DFT results

KB2BiO6 (R-3), on the lattice of KB2SbO6; DFT-PBEsol; lowest optical phonon at the zone centre (negative if imaginary): 111.9 cm⁻¹; mean electronic relative permittivity: 3.812; long-wavelength refractive index (mean over directions): 1.952; birefringence (extraordinary less ordinary index): -0.429
La3Ni4Si2 (C2/m); DFT-r2SCAN; bulk modulus: 81 GPa
Ba2CeTa2N6 (I4/mmm); DFT-r2SCAN; shear modulus: 67.3 GPa; Young's modulus: 173 GPa; Poisson ratio: 0.28; density: 8.17 g/cm³; hydrostatic bulk modulus: 128 GPa; universal anisotropy index: 1.1
ordered SnTe0.25Se0.75 (Pm), temperature: 900, bands: hse06, carriers: electrons, doping: 19; r²SCAN's bands fitted to HSE06's (with spin-orbit coupling); band gap of the bands used, in HSE06 with spin-orbit coupling: 0.76 eV